NbV5 in Cmmm was studied in vdW-DF3-opt2, where its volume of the conventional unit cell (12 atoms) equals 167.0 Å³ and its volume per atom equals 13.92 Å³.
ditungsten boride in I4/mcm, tetragonal was studied in r²SCAN, where its volume of the conventional unit cell (Z = 4) equals 147.1 Å³.